We ran DFT (r2SCAN) on orthorhombic Mn$_{5}$Ga$_{2}$B$_{2}$ in Cmce and found that its cell volume is 413.6 Å³ and its number of atoms in the cell is 36.
When monoclinic Pd$_{2}$Au$_{3}$Ag in C2/m is calculated with EAM (force field), the volume of the unit cell is 193.5 Å³ and the number of formula units Z is 2.
When monoclinic ordered Hf$_{2.5}$Zr$_{0.5}$S$_{4}$ in Cm is calculated with revTPSS, the volume of the unit cell (28 atoms) is 535.6 Å³.
We ran DFT (r2SCAN) on trigonal PdTi$_{4}$Te$_{8}$ in P3m1 and found that its conventional cell volume is 354.4 Å³, its number of atoms in the cell is 13 and its volume per atom is 27.26 Å³.
When tetragonal Ca$_{5}$Ag in P4/mmm is calculated with DFT (r2SCAN), the conventional cell volume (Z = 1) is 220.5 Å³.
When LiBH3 in C2/m is calculated with DFT (r2SCAN), the unit cell volume is 145.0 Å³ and the number of formula units Z is 4.
We ran SevenNet-l3i5 (machine-learned potential) on tetragonal Ni$_{8}$B$_{3}$C in P422 and found that its unit cell volume is 104.4 Å³ and its number of formula units Z is 1.
When Pd19Pt2Au6O30 in Cmmm is calculated with DFT (r2SCAN), the unit cell volume is 1507 Å³, the number of formula units Z is 2 and the volume per atom is 13.22 Å³.
When cubic Ni$_{3}$Sb in Pm$\bar{3}$m is calculated with hybrid DFT (HSE06), the conventional cell volume is 49.89 Å³ and the number of atoms in the cell is 4.
When half-Heusler HfRhAs in F$\bar{4}$3m is calculated with DFT (LDA), the cell volume V is 213.3 Å³ and the number of atoms in the cell is 12.
When tetragonal Zn$_{2}$GeO$_{4}$ in I$\bar{4}$2d is calculated with PBEsol+U, the cell volume (Z = 4) is 316.9 Å³ and the volume per atom is 11.32 Å³.
We ran MACE-MPA-0 (machine-learned potential) on ilmenite NiTiO$_{3}$ in R$\bar{3}$ and found that its unit cell volume (hexagonal axes) is 313.3 Å³, its number of formula units Z is 6 and its volume per atom is 10.44 Å³.
When Sr2Ti2Sb2OF2 in I4/mmm is calculated with DFT-PBEsol, the unit cell volume (18 atoms) is 345.4 Å³.
We ran PET-OMAD-S+D3(BJ) (machine-learned potential) on PbCd2ZnSe4 in P1 and found that its volume of the conventional unit cell is 406.2 Å³ and its number of atoms in the cell is 16.
When ZrTaSi in Ima2 is calculated with MACE-MPA-0 (machine-learned potential), the unit cell volume is 212.9 Å³, the number of atoms in the cell is 12 and the volume per atom is 17.74 Å³.
We ran DFT (r2SCAN) on trigonal LiSrLuN$_{2}$ in P3m1 and found that its conventional cell volume is 76.35 Å³, its number of formula units Z is 1 and its volume per atom is 15.27 Å³.